At the r2SCAN+SOC level, holes in Y3BiO7 [Cmcm] shows a Seebeck coefficient (1e+18 cm⁻³ doping, 300 K) of 591 μV/K, a Seebeck coefficient (1e+19 cm⁻³ doping, 300 K) of 394 μV/K, a Seebeck coefficient (1e+20 cm⁻³ doping, 300 K) of 206 μV/K and a Seebeck coefficient (1e+21 cm⁻³ doping, 300 K) of 74 μV/K.

At the HSE06+SOC level, valence-band holes in titanite-type CaAlSiO4F shows a Seebeck coefficient (1e+18 cm⁻³ doping, 300 K) of 659 μV/K, a Seebeck coefficient (1e+19 cm⁻³ doping, 300 K) of 461 μV/K, a Seebeck coefficient (1e+20 cm⁻³ doping, 300 K) of 269 μV/K and a Seebeck coefficient (1e+21 cm⁻³ doping, 300 K) of 119 μV/K.

According to r2SCAN+SOC, holes in Ba2PN3 [P-1] has a Seebeck coefficient (1e+18 cm⁻³ doping, 300 K) of 685 μV/K, a Seebeck coefficient (1e+19 cm⁻³ doping, 300 K) of 487 μV/K, a Seebeck coefficient (1e+20 cm⁻³ doping, 300 K) of 293 μV/K and a Seebeck coefficient (1e+21 cm⁻³ doping, 300 K) of 122 μV/K.

At the r2SCAN+SOC level, valence-band holes in tetragonal BaIr2B2 [I4/mmm] (remark: The undoped crystal's own electrons and holes change the coefficient by 10 μV/K or more up to 10²¹ per cm³ at 300 K, up to 10²¹ at 600 K and up to 10²¹ at 900 K, and the second set's often at heavier doping and lower temperature too. Those values hang on the overlap, and on giving electrons and holes the same relaxation time. r2SCAN can close a real gap. HSE06 gives these bands no gap) shows a Seebeck coefficient (1e+18 cm⁻³ doping, 300 K) of 5 μV/K, a Seebeck coefficient (1e+19 cm⁻³ doping, 300 K) of 5 μV/K, a Seebeck coefficient (1e+20 cm⁻³ doping, 300 K) of 5 μV/K and a Seebeck coefficient (1e+21 cm⁻³ doping, 300 K) of 4 μV/K.

According to HSE06+SOC, electrons in BeP2 [C2/c] has a Seebeck coefficient (1e+18 cm⁻³ doping, 300 K) of -527 μV/K, a Seebeck coefficient (1e+19 cm⁻³ doping, 300 K) of -331 μV/K, a Seebeck coefficient (1e+20 cm⁻³ doping, 300 K) of -149 μV/K and a Seebeck coefficient (1e+21 cm⁻³ doping, 300 K) of -50 μV/K.

According to HSE06+SOC, electrons in BaGa2GeSe6 [P1] has a Seebeck coefficient (1e+18 cm⁻³ doping, 300 K) of -596 μV/K, a Seebeck coefficient (1e+19 cm⁻³ doping, 300 K) of -398 μV/K, a Seebeck coefficient (1e+20 cm⁻³ doping, 300 K) of -207 μV/K and a Seebeck coefficient (1e+21 cm⁻³ doping, 300 K) of -61 μV/K.

At the r2SCAN+SOC level, valence-band holes in hexagonal Ba3Nb6Si4O26 [P-62m] (remark: The holes are so heavy that they may hop rather than move in bands, which the calculation assumes) shows a Seebeck coefficient (1e+18 cm⁻³ doping, 300 K) of 792 μV/K, a Seebeck coefficient (1e+19 cm⁻³ doping, 300 K) of 594 μV/K, a Seebeck coefficient (1e+20 cm⁻³ doping, 300 K) of 395 μV/K and a Seebeck coefficient (1e+21 cm⁻³ doping, 300 K) of 194 μV/K.

According to r2SCAN+SOC, electrons in PbZrO3 [Imma] has a Seebeck coefficient (1e+18 cm⁻³ doping, 300 K) of -369 μV/K, a Seebeck coefficient (1e+19 cm⁻³ doping, 300 K) of -182 μV/K and a Seebeck coefficient (1e+20 cm⁻³ doping, 300 K) of -55 μV/K.

According to r2SCAN+SOC, free carriers (electrons) in orthorhombic Ba2ZnHfS5 [Cmc2_1] has a Seebeck coefficient (1e+18 cm⁻³ doping, 300 K) of -471 μV/K, a Seebeck coefficient (1e+19 cm⁻³ doping, 300 K) of -278 μV/K, a Seebeck coefficient (1e+20 cm⁻³ doping, 300 K) of -113 μV/K and a Seebeck coefficient (1e+21 cm⁻³ doping, 300 K) of -19 μV/K.

At the HSE06+SOC level, holes in Ba5Sb2OSe [P4/mmm] shows a Seebeck coefficient (1e+18 cm⁻³ doping, 300 K) of 381 μV/K, a Seebeck coefficient (1e+19 cm⁻³ doping, 300 K) of 192 μV/K and a Seebeck coefficient (1e+20 cm⁻³ doping, 300 K) of 44 μV/K.

According to HSE06+SOC, free carriers (electrons) in tetragonal CdAs2 (cadmium diarsenide) [I4_122] has a Seebeck coefficient (1e+18 cm⁻³ doping, 300 K) of -347 μV/K, a Seebeck coefficient (1e+19 cm⁻³ doping, 300 K) of -169 μV/K and a Seebeck coefficient (1e+20 cm⁻³ doping, 300 K) of -59 μV/K.

At the HSE06+SOC level, holes in RbInTe2 [I4/mcm] shows a Seebeck coefficient (1e+18 cm⁻³ doping, 300 K) of 489 μV/K, a Seebeck coefficient (1e+19 cm⁻³ doping, 300 K) of 300 μV/K, a Seebeck coefficient (1e+20 cm⁻³ doping, 300 K) of 153 μV/K and a Seebeck coefficient (1e+21 cm⁻³ doping, 300 K) of 51 μV/K.

At the HSE06+SOC level, free carriers (electrons) in orthorhombic Ag5(PO4)F2 [Amm2] shows a Seebeck coefficient (1e+18 cm⁻³ doping, 300 K) of -393 μV/K, a Seebeck coefficient (1e+19 cm⁻³ doping, 300 K) of -203 μV/K and a Seebeck coefficient (1e+20 cm⁻³ doping, 300 K) of -63 μV/K.

According to HSE06+SOC, free carriers (electrons) in monoclinic Sr2Bi2O2S3 [C2/m] has a Seebeck coefficient (1e+18 cm⁻³ doping, 300 K) of -527 μV/K, a Seebeck coefficient (1e+19 cm⁻³ doping, 300 K) of -332 μV/K, a Seebeck coefficient (1e+20 cm⁻³ doping, 300 K) of -163 μV/K and a Seebeck coefficient (1e+21 cm⁻³ doping, 300 K) of -32 μV/K.

According to r2SCAN+SOC, electrons in AgScV2O7 [C2] has a Seebeck coefficient (1e+18 cm⁻³ doping, 300 K) of -693 μV/K, a Seebeck coefficient (1e+19 cm⁻³ doping, 300 K) of -495 μV/K, a Seebeck coefficient (1e+20 cm⁻³ doping, 300 K) of -300 μV/K and a Seebeck coefficient (1e+21 cm⁻³ doping, 300 K) of -129 μV/K.

According to HSE06+SOC, free carriers (electrons) in orthorhombic NaYTiO4 [Pbcm] has a Seebeck coefficient (1e+18 cm⁻³ doping, 300 K) of -563 μV/K, a Seebeck coefficient (1e+19 cm⁻³ doping, 300 K) of -365 μV/K, a Seebeck coefficient (1e+20 cm⁻³ doping, 300 K) of -171 μV/K and a Seebeck coefficient (1e+21 cm⁻³ doping, 300 K) of -28 μV/K.

At the r2SCAN+SOC level, free carriers (electrons) in triclinic TlC3H2Se [P-1] shows a Seebeck coefficient (1e+18 cm⁻³ doping, 300 K) of -451 μV/K, a Seebeck coefficient (1e+19 cm⁻³ doping, 300 K) of -261 μV/K, a Seebeck coefficient (1e+20 cm⁻³ doping, 300 K) of -124 μV/K and a Seebeck coefficient (1e+21 cm⁻³ doping, 300 K) of -58 μV/K.

At the HSE06+SOC level, valence-band holes in monoclinic Bi5CuS8 [C2] shows a Seebeck coefficient (1e+18 cm⁻³ doping, 300 K) of 524 μV/K, a Seebeck coefficient (1e+19 cm⁻³ doping, 300 K) of 332 μV/K, a Seebeck coefficient (1e+20 cm⁻³ doping, 300 K) of 156 μV/K and a Seebeck coefficient (1e+21 cm⁻³ doping, 300 K) of 37 μV/K.

According to r2SCAN+SOC, free carriers (electrons) in orthorhombic CaZn3O4 [Amm2] has a Seebeck coefficient (1e+18 cm⁻³ doping, 300 K) of -320 μV/K, a Seebeck coefficient (1e+19 cm⁻³ doping, 300 K) of -141 μV/K and a Seebeck coefficient (1e+20 cm⁻³ doping, 300 K) of -39 μV/K.

According to r2SCAN+SOC, free carriers (electrons) in triclinic Ca2MgAl2Si3O12 [P1] has a Seebeck coefficient (1e+18 cm⁻³ doping, 300 K) of -392 μV/K, a Seebeck coefficient (1e+19 cm⁻³ doping, 300 K) of -203 μV/K and a Seebeck coefficient (1e+20 cm⁻³ doping, 300 K) of -63 μV/K.

At the HSE06+SOC level, free carriers (electrons) in monoclinic La2Ti4O11 [C2/c] (remark: The electrons are so heavy that they may hop rather than move in bands, which the calculation assumes) shows a Seebeck coefficient (1e+18 cm⁻³ doping, 300 K) of -728 μV/K, a Seebeck coefficient (1e+19 cm⁻³ doping, 300 K) of -530 μV/K and a Seebeck coefficient (1e+20 cm⁻³ doping, 300 K) of -332 μV/K.

At the r2SCAN+SOC level, free carriers (electrons) in monoclinic IrBiAs [P2_1/c] (remark: The undoped crystal's own electrons and holes change the coefficient by 10 μV/K or more up to 10¹⁹ per cm³ at 300 K, up to 10¹⁹ at 600 K and up to 10²⁰ at 900 K, and the second set's often at heavier doping and lower temperature too. Those values, of which some even have their sign reversed, hang on the gap, and on giving electrons and holes the same relaxation time. r2SCAN usually makes a gap too narrow. HSE06 gives these bands a gap of 0.35 eV) shows a Seebeck coefficient (1e+18 cm⁻³ doping, 300 K) of -100 μV/K, a Seebeck coefficient (1e+19 cm⁻³ doping, 300 K) of -254 μV/K, a Seebeck coefficient (1e+20 cm⁻³ doping, 300 K) of -91 μV/K and a Seebeck coefficient (1e+21 cm⁻³ doping, 300 K) of -32 μV/K.

According to HSE06+SOC, electrons in Ca2SiB2O7 [P-421m] has a Seebeck coefficient (1e+18 cm⁻³ doping, 300 K) of -419 μV/K, a Seebeck coefficient (1e+19 cm⁻³ doping, 300 K) of -227 μV/K and a Seebeck coefficient (1e+20 cm⁻³ doping, 300 K) of -78 μV/K.

According to HSE06+SOC, holes in Ag2MgSnS4 [I-4] has a Seebeck coefficient (1e+18 cm⁻³ doping, 300 K) of 545 μV/K, a Seebeck coefficient (1e+19 cm⁻³ doping, 300 K) of 351 μV/K, a Seebeck coefficient (1e+20 cm⁻³ doping, 300 K) of 188 μV/K and a Seebeck coefficient (1e+21 cm⁻³ doping, 300 K) of 79 μV/K.